| Formula | Space group | Case | Functional | Result |
|---|---|---|---|---|
| MgZnCoF6 | #163 | - | r2SCAN+U | one-dimensional rms displacement of Mg atoms at 0 K 0.050 Å; one-dimensional rms displacement of Zn atoms at 0 K 0.042 Å; one-dimensional rms displacement of Co atoms at 0 K 0.042 Å; one-dimensional rms displacement of F atoms at 0 K 0.060 Å |
| FrAgF4 | #71 | - | r2SCAN shifted to the HSE06 gap | RI at 589 nm (along a) 1.51; n (E ∥ b, λ = 589 nm) 1.86; n (E ∥ c, λ = 589 nm) 1.86 |
| SrZnSnF6 | P312 | - | r2SCAN shifted to the HSE06 gap | RI at 589 nm (polarization ⊥ c) 1.67; n (E ∥ c, λ = 589 nm) 1.65 |
| α-Ga2O3 | R-3c | Mg on Ga's site, in the growth that favours it most | r2SCAN with HSE06 band edges | midgap formation energy 0.92 eV |
| La2Pt4InSi3 | #115 | - | r2SCAN | second-order elastic constant C11 199 GPa; second-order elastic constant C12 93.6 GPa; second-order elastic constant C13 124 GPa; second-order elastic constant C33 196 GPa; second-order elastic constant C44 57.9 GPa; second-order elastic constant C66 25.9 GPa |
| MgTlI3 | #11 | - | r2SCAN+rVV10 | orientationally averaged effective hole mass (harmonic average) 0.531 m_0; highest Γ-point phonon frequency of the simulation cell 231.0 cm^-1 |
| Mn4Co5Ga | #123 | - | r2SCAN | theoretical band gap 0.00 eV |
| WC-type NbN | P-6m2 | -3% biaxial strain in the (10-10) plane, other dimensions held | HSE06 | density of states N(E) averaged over approximately E_F ± 0.2 eV 0.046 states/eV per atom |